Computed values

Cs1 H4 Li1 N2 (P6222, #180), holes
functional: r²SCAN with spin–orbit coupling
remark: The holes are so heavy that they may hop rather than move in bands, which the calculation assumes
Seebeck coefficient at 600 K and a carrier concentration of 1e+18 cm⁻³: 792 uV/K
Seebeck coefficient at 600 K and a carrier concentration of 1e+19 cm⁻³: 594 uV/K
Seebeck coefficient at 600 K and a carrier concentration of 1e+20 cm⁻³: 395 uV/K
Seebeck coefficient at 600 K and a carrier concentration of 1e+21 cm⁻³: 190 uV/K

Br3 Cl3 I1 Nb3 Se1 (P3m1, #156)
functional: r²SCAN+rVV10
in-plane (ab) hole effective mass: 7.7 mₑ
m_h* (∥ c): 8.6 mₑ